First-principles data

According to MEAM (force field), hexagonal Co7Cr [P-6m2] has a C44 of 66.28 GPa, a ν (Hill average) of 0.333, a longitudinal acoustic velocity (polycrystalline average) of 5.880 km/s, an isotropic aggregate V_S of 2.944 km/s and a θ_D^el of 441.2 K.
According to PET-MAD-S 1.6 (machine-learned potential), trigonal SnMgH6 [P312] has a C44 of 34.09 GPa, a ν (Hill average) of 0.181, a longitudinal acoustic velocity (polycrystalline average) of 4.872 km/s, an isotropic aggregate V_S of 3.041 km/s and a θ_D^el of 448.9 K.
At the MACE-MPA-0 (machine-learned potential) level, Sc2GeTe [P63/mmc] shows a C44 of 57.21 GPa, a ν (Hill average) of 0.224, a longitudinal acoustic velocity (polycrystalline average) of 4.938 km/s, an isotropic aggregate V_S of 2.946 km/s and a θ_D^el of 339.4 K.
At the SevenNet-0 (machine-learned potential) level, tetragonal MgB2SiN4 [I-42m] shows a C44 of 183.9 GPa, a ν (Hill average) of 0.270, a longitudinal acoustic velocity (polycrystalline average) of 12.00 km/s, an isotropic aggregate V_S of 6.741 km/s and a θ_D^el of 1106 K.
According to PET-OMat-S (machine-learned potential), tetragonal CdLa2BaS5 [I4/mcm] has a C44 of 10.10 GPa, a ν (Hill average) of 0.348, a longitudinal acoustic velocity (polycrystalline average) of 3.929 km/s, an isotropic aggregate V_S of 1.899 km/s and a θ_D^el of 214.7 K.
According to PET-OMat-S (machine-learned potential), hexagonal PdScP [P-62m] has a C44 of 68.83 GPa, a ν (Hill average) of 0.302, a longitudinal acoustic velocity (polycrystalline average) of 5.785 km/s, an isotropic aggregate V_S of 3.080 km/s and a θ_D^el of 406.0 K.
At the MACE-MPA-0 (machine-learned potential) level, trigonal Ga3B3As4Sb2 [P3m1] shows a C44 of 29.95 GPa, a ν (Hill average) of 0.315, a Vickers hardness (empirical model) of 4.566 GPa, a longitudinal acoustic velocity (polycrystalline average) of 4.555 km/s, an isotropic aggregate V_S of 2.367 km/s and a θ_D^el of 289.9 K.
According to DFT (PBEsol), tetragonal ordered Mg0.5Hg0.5SnAs2 [I-4] has a C44 of 30.08 GPa, a ν (Hill average) of 0.317, a longitudinal acoustic velocity (polycrystalline average) of 3.809 km/s, an isotropic aggregate V_S of 1.970 km/s and a θ_D^el of 216.6 K.
According to MACE-MPA-0 (machine-learned potential), hexagonal VNbP [P-62m] has a C44 of 150.0 GPa, a ν (Hill average) of 0.295, a longitudinal acoustic velocity (polycrystalline average) of 7.705 km/s, an isotropic aggregate V_S of 4.156 km/s and a θ_D^el of 575.3 K.
According to PET-MAD-S 1.6 (machine-learned potential), hexagonal BiBaLi [P-6m2] has a C44 of 15.99 GPa, a ν (Hill average) of 0.186, a longitudinal acoustic velocity (polycrystalline average) of 2.952 km/s, an isotropic aggregate V_S of 1.833 km/s and a θ_D^el of 186.0 K.
According to MACE-MPA-0 (machine-learned potential), anti-Ruddlesden-Popper Sr4Sb2O has a C44 of 22.06 GPa, a ν (Hill average) of 0.234, a longitudinal acoustic velocity (polycrystalline average) of 4.049 km/s, an isotropic aggregate V_S of 2.386 km/s and a θ_D^el of 250.7 K.
At the DFT (PBEsol) level, TiFe4In [F-43m] (remark: doubtful) shows a C44 of 99.18 GPa, a maximum site-projected spin moment of 1.739 μB, a ν (Hill average) of 0.286, a longitudinal acoustic velocity (polycrystalline average) of 5.957 km/s, an isotropic aggregate V_S of 3.261 km/s and a θ_D^el of 462.9 K.
According to MACE-MPA-0 (machine-learned potential), tetragonal MnTa2 [I4/mmm] has a C44 of 107.7 GPa, a ν (Hill average) of 0.336, a longitudinal acoustic velocity (polycrystalline average) of 5.164 km/s, an isotropic aggregate V_S of 2.564 km/s and a θ_D^el of 342.8 K.
At the PET-OMat-S (machine-learned potential) level, tetragonal InTi2ScN [P4/mmm] shows a C44 of 64.60 GPa, a ν (Hill average) of 0.284, a longitudinal acoustic velocity (polycrystalline average) of 6.175 km/s, an isotropic aggregate V_S of 3.394 km/s and a θ_D^el of 448.8 K.
According to DFT (PBEsol), L12 Ni3Pt [Pm-3m] has a C44 of 142.3 GPa, a maximum site-projected spin moment of 0.679 μB, a ν (Hill average) of 0.311, a longitudinal acoustic velocity (polycrystalline average) of 5.314 km/s, an isotropic aggregate V_S of 2.784 km/s and a θ_D^el of 408.9 K.
According to SevenNet-0 (machine-learned potential), tetragonal PdWTa6 [I4/mmm] has a C44 of 26.31 GPa, a ν (Hill average) of 0.437, a longitudinal acoustic velocity (polycrystalline average) of 3.968 km/s, an isotropic aggregate V_S of 1.323 km/s and a θ_D^el of 172.4 K.